DFT results

| formula | symmetry | case | method | result |
|---|---|---|---|---|
| Pd13Fe3 | Amm2 | - | DFT (r2SCAN) | Fe 3d electron count per atom (filled states) 6.3; occupied Fe 3d band centre relative to EF -4.06 eV; Pd 4d electron count per atom (filled states) 9.3; occupied Pd 4d band centre relative to EF -2.82 eV |
| WNa4O5 | I4 | - | DFT (r2SCAN) | bulk modulus B 50 GPa |
| Mg2Ag3P5O16 | P2/c | - | DFT (r2SCAN) | principal component of the electric field gradient at the magnesium site 0.79 ×10²¹ V/m²; ηQ(Mg) 0.30; magnitude of CQ(Mg) 3.81 MHz; Mg NQR frequency ν_NQR (highest line) 1.12 MHz |
| Ba6Si2Sb | Immm | - | DFT (r2SCAN) | Sb 5p electron count per atom (filled states) 4.9; occupied Sb 5p band centre relative to EF -2.12 eV |
| ordered Hf0.5Zr1.5CSe | P3m1 | - | DFT (r2SCAN) | occupied Se 4p band centre relative to EF -4.83 eV |
| SrBe2N2 | I4/mcm | Si on N's site, in the growth that favours it most | r2SCAN with HSE06 band edges | E_f(q = +3, EF = E_VBM) -0.55 eV; E_f(q = +2, EF = E_VBM) 1.58 eV; E_f(q = 0, EF = E_VBM) 5.11 eV; E_f(q = -1, EF = E_VBM) 7.53 eV |
| GaScTe2 | R-3m | - | r2SCAN+rVV10 | ΔHf -0.92 eV per atom |
| Zn16IrSc2 | R3m | - | DFT (r2SCAN) | σ_abs/V for a small spherical nanoparticle in water at λ = 400–700 nm 13 μm²/μm³; σ_abs/V for a small spherical nanoparticle in water at λ = 700–1350 nm 4.6 μm²/μm³ |